Computed values

Task: estimate the r2SCAN+rVV10 result for monoclinic C14H10Cl4Fe2N8 [P21/c].
Answer: mean combined spin moment of each Fe atom and the polarization it induces 4 μ_B

Task: estimate the DFT-r2SCAN result for tetragonal MgIrNbO6 [P42nm].
Answer: mean combined spin moment of each Ir atom and the polarization it induces 1.78 μ_B

Q: What does r2SCAN+U give for CrWO4 [Cmmm]?
A: The mean combined spin moment of each Cr atom and the polarization it induces is 3 μ_B and the mean combined spin moment of each W atom and the polarization it induces is 1 μ_B.

Q: What does r2SCAN+U give for trigonal Sr3MnSn2O9 [P-3m1]?
A: The mean combined spin moment of each Mn atom and the polarization it induces is 3 μ_B.

Task: estimate the r2SCAN+rVV10 result for triclinic Li2BaTcCl8 [P-1].
Answer: mean combined spin moment of each Tc atom and the polarization it induces 3 μ_B

Q: What does r2SCAN+U give for CuPtWO6 [Pc]?
A: The mean combined spin moment of each Cu atom and the polarization it induces is 1 μ_B.

Q: What does DFT-r2SCAN give for TlBa2FeO5 [Cmc21]?
A: The mean combined spin moment of each Fe atom and the polarization it induces is 4.84 μ_B.

Task: estimate the r2SCAN+U+rVV10 result for monoclinic MnNbCl6 [C2/c].
Answer: mean combined spin moment of each Mn atom and the polarization it induces 5 μ_B and mean combined spin moment of each Nb atom and the polarization it induces 1 μ_B

Task: estimate the DFT-r2SCAN result for hexagonal Y3Sc2Ge3 [P63/mcm].
Answer: mean combined spin moment of each Sc atom and the polarization it induces 0.35 μ_B

Q: What does r2SCAN+U give for sarrabusite (Pb5Cu(SeO3)4Cl4)?
A: The mean combined spin moment of each Cu atom and the polarization it induces is 1 μ_B.

Q: What does DFT-r2SCAN give for tetragonal SrFePdP [P4/nmm]?
A: The mean combined spin moment of each Fe atom and the polarization it induces is 2.59 μ_B.

Task: estimate the r2SCAN+U result for monoclinic La3VO5(OH)3 [P21/m].
Answer: mean combined spin moment of each V atom and the polarization it induces 1 μ_B

Task: estimate the r2SCAN+U+rVV10 result for cubic Cs2MnPdBr6 [Fm-3m].
Answer: mean combined spin moment of each Mn atom and the polarization it induces 4.8 μ_B and mean combined spin moment of each Pd atom and the polarization it induces 1.6 μ_B

Q: What does r2SCAN+U give for CaAc2CoO6 [P21/c]?
A: The mean combined spin moment of each Co atom and the polarization it induces is 1 μ_B.

Task: estimate the r2SCAN+rVV10 result for beta-ReCl4 [P2/c].
Answer: mean combined spin moment of each Re atom and the polarization it induces 2 μ_B

Task: estimate the r2SCAN+U+rVV10 result for Rb3CoCl5 [I4/mcm].
Answer: mean combined spin moment of each Co atom and the polarization it induces 3 μ_B